We ran CHGNet 0.3.0 (machine-learned potential) on D019 Ti3Sn and found that its unit cell volume (8 atoms) is 144.1 Å³ and its volume per atom is 18.01 Å³.

We ran GGA-PBE on tetragonal NdV8Pd4 (I4/mmm, no. 139) and found that its unit cell volume is 412.1 Å³, its number of formula units Z is 2 and its volume per atom is 15.85 Å³.

We ran r²SCAN on YBiMgSiO6 (Pc) and found that its unit cell volume is 214.0 Å³, its number of formula units Z is 2 and its volume per atom is 10.70 Å³.

When orthorhombic PtGeTe (Pmn21, no. 31) is calculated with HISS+SOC, the unit cell volume (6 atoms) is 126.0 Å³ and the volume per atom is 20.99 Å³.

When orthorhombic TiTaMo4 (Cmmm, no. 65) is calculated with GGA-PBEsol, the unit cell volume is 188.0 Å³, the number of formula units Z is 2 and the volume per atom is 15.67 Å³.

When tetragonal CsRu4Al2As2 (P4/mmm, no. 123) is calculated with r²SCAN, the unit cell volume (9 atoms) is 176.8 Å³.

We ran GGA-PBE on tetragonal Tl2Te5 (I4/m, no. 87) and found that its unit cell volume is 524.0 Å³, its number of atoms in the cell is 14 and its volume per atom is 37.43 Å³.

When La3Ni2S6 (I4/mmm) is calculated with HSE06, the unit cell volume (22 atoms) is 483.9 Å³.

We ran HISS+SOC on orthorhombic FrK3F4 (Cmmm, no. 65) and found that its unit cell volume (16 atoms) is 348.0 Å³ and its volume per atom is 21.75 Å³.

We ran r²SCAN on rock-salt magnesium selenide (Fm-3m, no. 225) and found that its unit cell volume is 163.2 Å³ and its number of formula units Z is 4.

We ran r2SCAN+rVV10 on LaMnSb3 (Pbcm) and found that its unit cell volume (Z = 4) is 520.0 Å³ and its volume per atom is 26.00 Å³.

We ran r²SCAN on rhombohedral PbSiF6 (lead fluorosilicate) (R-3m, no. 166) and found that its unit cell volume (hexagonal axes) is 289.2 Å³ and its number of formula units Z is 3.

When trigonal VSn3S4Se4 (P-3m1, no. 164) is calculated with PBE+D3(BJ), the unit cell volume (Z = 1) is 268.9 Å³ and the volume per atom is 22.41 Å³.

We ran SCAN on cubic CsBaP (F-43m, no. 216) and found that its unit cell volume (12 atoms) is 503.8 Å³.

When tetragonal CoCrO4 (cobalt chromate) (I-4, no. 82) is calculated with r2SCAN+U, the unit cell volume (12 atoms) is 240.5 Å³.

We ran r²SCAN on orthorhombic RuRh2NiAl4 (Amm2, no. 38) and found that its unit cell volume is 205.8 Å³, its number of atoms in the cell is 16 and its volume per atom is 12.86 Å³.

When monoclinic Zn6S5Te (Cm, no. 8) is calculated with Stillinger-Weber (force field), the unit cell volume is 514.2 Å³ and the number of formula units Z is 2.

When hexagonal UNi6Ge6 (P6/mmm, no. 191) is calculated with r²SCAN, the unit cell volume (Z = 1) is 179.9 Å³.

We ran r²SCAN on monoclinic Ba8Nb7ReO28 (Cm, no. 8) and found that its unit cell volume is 1768 Å³, its number of atoms in the cell is 88 and its volume per atom is 20.09 Å³.

We ran r²SCAN on orthorhombic TiV2C2 (Immm, no. 71) and found that its unit cell volume (Z = 2) is 110.5 Å³ and its volume per atom is 11.05 Å³.

We ran PBEsol+D3 on InS (C2/m) and found that its unit cell volume is 176.5 Å³ and its number of formula units Z is 4.

When rhombohedral Ag5Pd (R32, no. 155) is calculated with SevenNet-l3i5 (machine-learned potential), the unit cell volume (hexagonal axes) is 315.8 Å³ and the number of formula units Z is 3.

When orthorhombic Y2Rh3PtSi4 (Ibam, no. 72) is calculated with r²SCAN, the unit cell volume (Z = 4) is 655.2 Å³.

We ran r2SCAN+rVV10 on half-Heusler LaPdBi and found that its unit cell volume (12 atoms) is 326.9 Å³.

We ran GGA-PBEsol on triclinic Zn2Lu2AlGaSe2Te6 (P1, no. 1) and found that its unit cell volume is 436.1 Å³, its number of atoms in the cell is 14 and its volume per atom is 31.15 Å³.

We ran r²SCAN on orthorhombic Hf3S4 (Cmmm, no. 65) and found that its unit cell volume (14 atoms) is 264.7 Å³.

When rhombohedral MgSnS3 (R-3, no. 148) is calculated with rVV10, the unit cell volume (hexagonal axes) is 653.1 Å³, the number of formula units Z is 6 and the volume per atom is 21.77 Å³.

We ran GGA-PBEsol on monoclinic Cd2Hg2SeTe3 (Pm, no. 6) and found that its unit cell volume is 263.6 Å³ and its number of formula units Z is 1.

When rock-salt aluminum arsenide is calculated with LDA, the unit cell volume is 141.7 Å³, the number of formula units Z is 4 and the volume per atom is 17.71 Å³.

We ran r²SCAN on tetragonal LaMg2PtSi (I4mm, no. 107) and found that its unit cell volume (10 atoms) is 215.5 Å³.

We ran GGA-PBEsol on triclinic Sr2LaRuO6 (P-1, no. 2) (remark: not the ground state) and found that its unit cell volume (10 atoms) is 144.6 Å³.

We ran r2SCAN+D4 on orthorhombic P3N3Br3F3 (Cmc21, no. 36) and found that its unit cell volume is 966.2 Å³ and its number of formula units Z is 4.